Within HSE06, the Ti₂V₂C₃N(112̄0) surface (R3̄m) (4.4-Å-thick slab) is found to have a work function of 4.02 eV.
Within r2SCAN, the FeCo₂Pt₃Ni₂(110) surface (P4mm) (3.8-Å-thick slab) is found to have a work function of 5.02 eV.
Within r2SCAN, the (110) surface of Ca19In8N7 (Fm-3m) (ending in 3 Ca (out of Ca7N2) over Ca4N2 (out of Ca7N2) and 2 In) is found to have a work function of 3.24 eV.
the NbPtB(110) surface (Cmcm) (top layer half a plane of Pt, then B) was studied in r2SCAN, where its work function equals 5.00 eV.
the Sc₂CoIn(102) surface (P4/mmm) (top layer Sc, then CoIn) was studied in r2SCAN, where its work function equals 3.79 eV.
Within r2SCAN, the ScZrCo₂Si₂(100) surface (P2₁/m) is found to have a work function of 2.74 eV.
the Ag₂Cu₇(112̄0) surface (P3̄1m) (9.1-Å-thick slab) was studied in BEEF-vdW, where its work function equals 4.66 eV.
Within r2SCAN+rVV10, the KC₄(010) surface (Pmma) is found to have a work function of 2.73 eV.
Within r2SCAN, a (100) film of HfNbPd (about 8 Å thick (on the ordered crystal's own axes)) is found to have a work function of 3.63 eV.
Within r2SCAN, a (0001) slab of Cr₂Se₃ (chromium(III) selenide) (P3̄1c) is found to have a work function of 4.79 eV.
Within r2SCAN+rVV10, the K₂NdP₂S₇(001) surface (P2₁/c) (top layer KS, then P) is found to have a work function of 4.32 eV.
Within r2SCAN, the Sr₃Ru₄Ga₄(211) surface (I4̄3m) (top layer half a plane of Ga, then 2 Ga) is found to have a work function of 3.33 eV.